Computed values

CrHfO6Sn [#163] was studied in r2SCAN+U, where its electron occupation of the 5p subshell per tin atom equals 0.9, its DOS-weighted average of E − E_VBM over occupied Sn 5p states equals -4.73 eV, its electron occupation of the 2p subshell per oxygen atom equals 4.9 and its DOS-weighted average of E − E_VBM over occupied O 2p states equals -2.94 eV. SrAuSi3 [I4mm] was studied in SCAN, where its volume equals 19 Å^3/atom. La2YAl [P4/mmm] was studied in r²SCAN, where its elastic stiffness C11 equals 76.5 GPa, its elastic stiffness C12 equals 14.6 GPa, its elastic stiffness C13 equals 29.6 GPa, its elastic stiffness C33 equals 77.9 GPa, its elastic stiffness C44 equals 38.0 GPa and its elastic stiffness C66 equals 29.6 GPa. Within GGA-PBEsol, CoFe3Ni [#63] is found to have a DOS within ~0.4 eV of EF of 1.139 states/eV per atom, an electron spin polarization in an energy window around EF of -34.74 %, a GH of 65.64 GPa, a Hill-averaged Young's modulus of 177.5 GPa, a max. Γ phonon freq. (computed cell) of 320.4 cm-1 and a largest atomic spin magnetic moment of 2.561 μ_B. The Cd self-interstitial (Cd_i) in Cd3MgTe4 [#38] was studied in HSE (remark: further charges may be stable), where its (+1/0) charge transition level above the VBM equals 1.70 eV and its (+1/0) charge transition level below the CBM equals 0.21 eV. InSr6Zn [#139] was studied in r²SCAN, where its first-neighbor distance r(Sr–In) equals 3.46 Å, its first-neighbor distance r(Sr–Zn) equals 3.46 Å and its smallest strontium–strontium separation d_min equals 3.79 Å. Cr3N2 [#167] was studied in r²SCAN, where its d ln M/d ln V equals 1.61 and its bulk modulus equals 181 GPa. Within r²SCAN, Na3PO4·3H2O [#146] is found to have a ΔHf of -1.7 eV atom⁻¹. RbAg3Cd(CN)6 [P312] was studied in r²SCAN (remark: signs depend on the cell's orientation), where its piezoelectric stress constant (e14) equals -0.04 C/m2 and its piezoelectric stress constant (e22) equals 0.06 C/m2. Within r2SCAN+rVV10, K2STe2Tl2 [#12] is found to have a Vzz at the Te nucleus of -16.5 ×10²¹ V/m², a Vzz at the S nucleus of 21.8 ×10²¹ V/m², an EFG asymmetry (S) of 0.05, a magnitude of CQ(S) of 36.6 MHz and a S NQR frequency ν_NQR (highest line) of 18.3 MHz. Within r2SCAN+rVV10, MnPd(110) [P4/mmm]/Mo(110) [Im-3m] is found to have a separation work of 3.92 J/m^2, a minimum interfacial distance of 2.60 Å and a Φ(MnPd) − Φ(Mo) of -0.35 eV. Ba2CdO7Si2 [#113] was studied in r²SCAN, where its E_hull equals 0.0 meV/atom, its atomisation energy per atom equals 5.79 eV atom⁻¹ and its density ρ equals 4.74 g/cm3. Within r²SCAN, FeMnTi [#74] is found to have a Bader partial charge averaged over Ti sites of 1.24 e, a Bader partial charge averaged over Mn sites of -0.47 e and a Bader partial charge averaged over Fe sites of -0.77 e. melt-quenched amorphous germanium-arsenic-selenium (30 at.% Ge, 39 at.% As and 31 at.% Se) was studied in r²SCAN (remark: a learned potential made the glass), where its static dielectric constant equals 15.466. Within r2SCAN+U+rVV10, Ni(OH)Cl [R3m] is found to have a magnetization M of 0.0 Bohr magnetons per atom. Within r2SCAN with spin–orbit coupling, Cl3KLiTl [#11] is found to have a hole-band spin splitting of 0.00 meV, a linear-in-k valence-band spin-splitting parameter of 0.00 eV Å, a spin-orbit-induced spin splitting in the conduction band of 0.00 meV and a linear spin-splitting coefficient of the conduction band of 0.00 eV Å.